Calculated properties

According to r²SCAN+rVV10, BaAu2SiTe4 (#23) has an energy above hull of 39 meV/atom, a cohesive energy of 3.67 eV/atom, a density of 6.85 g/cm³ and a formation energy with spin-orbit coupling of -0.561 eV/atom. According to r²SCAN, LaYCu2O4 (#164) has an energy above hull of 55 meV/atom, a cohesive energy of 5.91 eV/atom and a density of 5.20 g/cm³. At the r²SCAN+rVV10 level, RbMgRuCl6 (P312) shows an energy above hull of 44 meV/atom, a cohesive energy of 3.53 eV/atom and a density of 2.82 g/cm³. According to r²SCAN+U, K3CeU2O9 (#156) has an energy above hull of 31 meV/atom and a density of 6.02 g/cm³. At the r²SCAN level, NH4BPO4F (P213) shows an energy above hull of 0.0 meV/atom, a cohesive energy of 4.73 eV/atom and a density of 2.15 g/cm³. In experiments on it, the density is 2.168 g/cm³ (cubic, X-ray density). At the r²SCAN+rVV10 level, C12H18N4Se2 (#15) shows an energy above hull of 154 meV/atom, a cohesive energy of 4.49 eV/atom and a density of 1.87 g/cm³. At the r²SCAN+rVV10 level, Cs2RbAsCl6 (#225) shows an energy above hull of 54 meV/atom, a cohesive energy of 3.09 eV/atom and a density of 3.17 g/cm³. At the r²SCAN+rVV10 level, C11H12O4 (#2) shows an energy above hull of 205 meV/atom, a cohesive energy of 4.92 eV/atom and a density of 1.48 g/cm³. According to r²SCAN, Pr2O2S (#164) (remark: 4f levels left out) has an energy above hull of 0.0 meV/atom and a density of 5.97 g/cm³. When it is measured, the density is 6.21 g/cm³ (293 K). According to r²SCAN+U, PbMgNiO4 (Imma) has an energy above hull of 40 meV/atom, a density of 6.89 g/cm³ and a formation energy with spin-orbit coupling of -1.624 eV/atom. According to r²SCAN+rVV10, Sr2OIBr (#12) has an energy above hull of 45 meV/atom, a cohesive energy of 4.46 eV/atom, a density of 4.09 g/cm³ and a formation energy with spin-orbit coupling of -2.519 eV/atom. According to r²SCAN+rVV10, BaCuPuTe3 (#63) has an energy above hull of 0.0 meV/atom, a cohesive energy of 4.28 eV/atom and a density of 7.21 g/cm³. At the r²SCAN+U level, CrO(PO4) (#2) shows an energy above hull of 35 meV/atom and a density of 3.27 g/cm³. According to r²SCAN, Sc4RuRh (#123) has an energy above hull of 52 meV/atom, a cohesive energy of 5.21 eV/atom and a density of 5.34 g/cm³. According to r²SCAN+rVV10, C26H40FeN2O2 (#2) has an energy above hull of 119 meV/atom, a cohesive energy of 4.58 eV/atom and a density of 1.41 g/cm³. According to r²SCAN, Rb2HgF6 (#225) has an energy above hull of 22 meV/atom, a cohesive energy of 2.79 eV/atom, a density of 4.91 g/cm³ and a formation energy with spin-orbit coupling of -2.002 eV/atom.